We ran r2SCAN on Sr₃DyRhO₆ (R3̄c) (300 K) and found that its third-order force as a percentage of the second-order force for classical thermal displacements is 15, its percentage of the inverse lifetime of heat-carrying phonons due to four-phonon collisions is 5 and its coherence contribution to lattice thermal conductivity in percent is 8.
We ran r2SCAN on Ag₂Te₂O₇ (Imma) and found that its ε_1 at 633 nm is 4.3 and its imaginary part of the relative permittivity at 633 nm is 1.4.